Calculated properties

crystal, space group, theory, remark, result
hexagonal TaMn6Al3As3, "P-6m2, No. 187", TPSS, another spin order may be lower, magnetic moment 11.74 μB per formula unit
Fe3Rh, Fm-3m, DFT (r2SCAN), -, net magnetic moment per formula unit 9.58 μB
monoclinic Sr2Pa2O7, "P21, No. 4", DFT (r2SCAN), -, magnetic moment per formula unit 0.00 μB
Co5Ni7, C2/m, DFT (r2SCAN), another spin order may be lower, total magnetic moment 13.89 μB/formula unit
tetragonal Ca2MnF6, "P42/mnm, No. 136", r2SCAN+U, the magnetic order is undecided, net magnetic moment 5.00 μB per formula unit
double perovskite Ba2InSbO6, -, r2SCANh, -, magnetic moment per formula unit 0.00 μB
monoclinic La2Cu2O5, "C2/m, No. 12", r2SCAN+U, -, magnetic moment 0.00 μB per formula unit
TiTa3C, P21/m, DFT (PBEsol), -, net moment 0.00 μB/formula unit
YGe3N3, P-3m1, DFT (r2SCAN), -, net moment 0.00 μB per formula unit
cubic Fe4SnAs12, "Im-3, No. 204", DFT (r2SCAN), -, total magnetic moment 0.00 μB/formula unit
orthorhombic Fe5Co6In, "Immm, No. 71", hybrid DFT (HSE06), another spin order may be lower, magnetic moment per formula unit 25.00 μB
tetragonal Ti2CrAu, "P4/mmm, No. 123", DFT (r2SCAN), -, magnetic moment 0.10 μB/formula unit
Pb3SiO5, P-1, DFT (PBE), -, total magnetic moment per formula unit 0.00 μB
CoPd2Pt9, P4/mmm, DFT (r2SCAN), -, magnetic moment per formula unit 0.00 μB
orthorhombic CeSi, "Pnma, No. 62", DFT (PBEsol), -, net moment 0.53 μB/formula unit
monoclinic KAgMgTe2, "P2/m, No. 10", r2SCAN+rVV10, -, net magnetic moment per formula unit 0.00 μB
Mn5Si3-type Ta5Si3, -, DFT (r2SCAN), -, magnetic moment 0.00 μB/formula unit
AlSnF7, C2221, DFT (r2SCAN), -, net magnetic moment 0.00 μB per formula unit
Hf3InN, Pm-3m, DFT (r2SCAN), -, net magnetic moment 0.00 μB per formula unit
tetragonal HfAu, "P4/nmm, No. 129", DFT (PBEsol), -, net moment 0.00 μB/formula unit
orthorhombic CrBrI2, "Ama2, No. 40", DFT (r2SCAN), not the ground state, total spin moment per formula unit 3.0 μB
tetragonal Ti2AgAl, "I4/mmm, No. 139", DFT (PBE), other calculations of this phase find no net moment, net moment per formula unit 1.14 μB
rhombohedral RbRuF6, "R-3m, No. 166", hybrid DFT (HSE06), other calculations of this phase find no net moment, total magnetic moment per formula unit 3.00 μB
VTaO4, F222, HISS, not the ground state, net moment 0.00 μB per formula unit